{"formula": "MgCd2S3", "sg": "P3m1", "xc": "LDA", "volume of the unit cell (Z = 2) [Å³]": 278.9, "volume per atom [Å³]": 23.25}
{"formula": "RbLaS2", "sg": "R-3m", "xc": "MACE-MPA-0+D3(BJ) (machine-learned potential)", "cell volume V (hexagonal axes) [Å³]": 360.7, "number of formula units Z": 3}
{"formula": "MgCdSe2", "sg": "P3m1", "xc": "PBEsol", "unit cell volume [Å³]": 108.8, "number of formula units Z": 1, "volume per atom [Å³]": 27.20}
{"formula": "SbO2", "sg": "Fm-3m", "xc": "PW91", "unit-cell volume [Å³]": 155.3, "number of atoms in the cell": 12}
{"formula": "La3AlO", "sg": "Pm-3m", "xc": "PET-MAD-S 1.6 (machine-learned potential)", "cell volume (Z = 1) [Å³]": 125.7}
{"formula": "CrNbSe5", "sg": "P2_1/m", "xc": "r2SCAN+rVV10", "volume of the conventional unit cell [Å³]": 302.7, "number of formula units Z": 2, "volume per atom [Å³]": 21.62}
{"formula": "LaAlSc2O6", "sg": "P4/mmm", "xc": "PBEsol", "volume of the unit cell [Å³]": 128.7, "number of atoms in the cell": 10}
{"formula": "Hf4InGaC2", "sg": "R-3m", "xc": "r²SCAN", "volume of the conventional unit cell (hexagonal axes, 24 atoms) [Å³]": 404.3}
{"formula": "LuTe", "sg": "P63/mmc", "xc": "r²SCAN", "unit-cell volume [Å³]": 219.1, "number of formula units Z": 4}
{"formula": "CaSn2Sb2", "sg": "P-3m1", "xc": "PBE", "cell volume V [Å³]": 166.8, "number of atoms in the cell": 5}
{"formula": "MgFe2O3", "sg": "Immm", "xc": "MACE-MPA-0 (machine-learned potential)", "volume of the conventional unit cell [Å³]": 127.8, "number of formula units Z": 2}
{"formula": "RuCu7", "sg": "P4/mmm", "xc": "r²SCAN", "unit-cell volume (Z = 1) [Å³]": 94.46}
{"formula": "Si5C3Sn2", "sg": "Imm2", "xc": "PBEsol", "unit cell volume (Z = 2) [Å³]": 309.6}
{"formula": "Ti2N2O", "sg": "Cmc21", "xc": "r²SCAN", "volume of the unit cell [Å³]": 327.1, "number of atoms in the cell": 20, "volume per atom [Å³]": 16.36}
{"formula": "NaLi3Cu4O4", "sg": "Imm2", "xc": "MACE-MPA-0 (machine-learned potential)", "unit cell volume [Å³]": 314.0, "number of formula units Z": 2, "volume per atom [Å³]": 13.08}
{"formula": "Y2CoNi3Si3Ge", "sg": "P-4m2", "xc": "PET-OMat-S (machine-learned potential)", "volume of the unit cell [Å³]": 150.7, "number of atoms in the cell": 10, "volume per atom [Å³]": 15.07}
{"formula": "Ca4Zn3Cu3Al2", "sg": "Pm", "xc": "HSE06", "unit cell volume [Å³]": 237.1, "number of atoms in the cell": 12, "volume per atom [Å³]": 19.76}
{"formula": "BaPbSn2O6", "sg": "P4/mmm", "xc": "PBE", "volume of the unit cell (Z = 1) [Å³]": 147.0, "volume per atom [Å³]": 14.70}
{"formula": "KNp(SO4)2", "sg": "P-1", "xc": "r²SCAN", "unit cell volume (Z = 2) [Å³]": 318.5}
{"formula": "CuSn2CdO4", "sg": "Pm", "xc": "MACE-MPA-0 (machine-learned potential)", "volume of the conventional unit cell [Å³]": 142.5, "number of atoms in the cell": 8, "volume per atom [Å³]": 17.81}
{"formula": "FeNi3BeSi3", "sg": "R3", "xc": "PBE", "unit cell volume (hexagonal axes) [Å³]": 257.0, "number of formula units Z": 3}
{"formula": "BaLuAgSe3", "sg": "Cmcm", "xc": "WC", "volume of the unit cell (Z = 4) [Å³]": 614.8}
{"formula": "Ir6BeSn5B", "sg": "P-62m", "xc": "r²SCAN", "cell volume V (13 atoms) [Å³]": 215.9}
{"formula": "W2MoReB4", "sg": "Pmm2", "xc": "r²SCAN", "unit cell volume (8 atoms) [Å³]": 82.00, "volume per atom [Å³]": 10.25}
{"formula": "K3SmAs2S8", "sg": "C2/c", "xc": "revTPSS", "cell volume V [Å³]": 1619, "number of formula units Z": 4}
{"formula": "Cd7S3Se2Te2", "sg": "Imm2", "xc": "PBE", "unit cell volume [Å³]": 834.2, "number of atoms in the cell": 28}
{"formula": "InBNP", "sg": "R3m", "xc": "PBE", "unit-cell volume (hexagonal axes) [Å³]": 169.9, "number of formula units Z": 3}
{"formula": "Zr2MoAu", "sg": "P4/mmm", "xc": "PET-OMAD-S (machine-learned potential)", "volume of the conventional unit cell [Å³]": 74.80, "number of atoms in the cell": 4}
{"formula": "Sn4SSeTe2", "sg": "Pm", "xc": "r2SCAN+rVV10", "volume of the conventional unit cell [Å³]": 235.1, "number of formula units Z": 1, "volume per atom [Å³]": 29.39}
{"formula": "LaNiSi", "sg": "I4_1md", "xc": "PBEsol", "unit cell volume (12 atoms) [Å³]": 236.7}
{"formula": "PdMoTe4", "sg": "P-3m1", "xc": "LDA", "cell volume [Å³]": 146.7, "number of atoms in the cell": 6, "volume per atom [Å³]": 24.46}
{"formula": "PbHf2O5", "sg": "Amm2", "xc": "r²SCAN", "unit cell volume [Å³]": 225.9, "number of formula units Z": 2}